compound  symmetry  functional  remark  result  observed
lanthanum indium sulfide (La4InS3)  Pm-3m  DFT-PBEsol  -  atomic volume 26.9 Å³/atom  -
(Ta2O5)0.37(TiO2)0.493(HfO2)0.137 glass  -  r²SCAN+rVV10  a learned potential made the glass; this method failed its lab check; its conductivities tend to be low  harmonic (Allen-Feldman) thermal conductivity at 600 K 0.937 W/m-K  -
h-BN-type zinc oxide  -  DFT-HSE06  -  E_f -1.48 eV per atom  ZnO (zincite, P63mc): formation enthalpy -348.28 kJ/mol (298 K)
Fe3Co2Rh intermetallic  P4/mmm  DFT-r2SCAN  -  modulus of rigidity 104 GPa; Young's modulus E 266 GPa; Poisson's ratio σ 0.28; ρ_calc 8.87 g/cc; inverse volume compressibility 202 GPa; Ranganathan–Ostoja-Starzewski anisotropy index 0.59  -